Calculated properties

Q: What does r²SCAN+rVV10 give for V3Si(100) on a PbSe(100) substrate?
A: The shortest nearest-neighbor distance across the interface is 2.40 Å.

Task: estimate the DFT-r2SCAN result for Ru migration by the interstitial mechanism in InP (zinc-blende, charge 0, unpaired electrons: 2).
Answer: E_m (3D) 0.50 eV